First-principles data

N on Sn's site in half-Heusler ScAuSn (F-43m) (in the growth that favours it most) was studied in r2SCAN with HSE06 band edges, where its E_form (E_F at midgap) equals 4.97 eV.
A Mg_{Sn} center in dolomite-type MgSn(BO3)2 (in the growth that favours it most) was studied in r2SCAN with HSE06 band edges (remark: further charges may be stable), where its E_form (E_F at midgap) equals 1.58 eV.
Within r2SCAN with HSE06 band edges, Cl on O's site in BaBi2O6 (P-31m) (in equilibrium with the phases into which the crystal would decompose) is found to have an E_form (E_F at midgap) of 1.01 eV.
Within r2SCAN with HSE06 band edges, N on Al's site in CuAu-ordered GaAlN2 (P-4m2) (in the growth that favours it most) is found to have an E_form (E_F at midgap) of 9.12 eV.